Calculated properties

## B20 chromium monosilicide
DFT (r2SCAN) results
magnetic moment: 0.6 μB per formula unit